Crystal	Symmetry	Method	CBM effective mass [m0]
tetragonal AlPSe4	P-42c	r2SCAN+rVV10	0.87
apatite-type Ca5V3O12F	-	r²SCAN	12.00